orthorhombic Ir2S3 (Pbcn), hydrogen in an interstitial position (H_i)
functional: r²SCAN with HSE06 band edges
remark: further charges may be stable
donor level (1+/0) above Ev: 1.55 eV
donor level (1+/0) below Ec: 0.23 eV

triclinic MgGe2O5 (P-1), magnesium-site vacancy (V_Mg)
functional: DFT-HSE06
double acceptor level (1-/2-) above Ev: 1.59 eV
double acceptor level (1-/2-) below Ec: 3.07 eV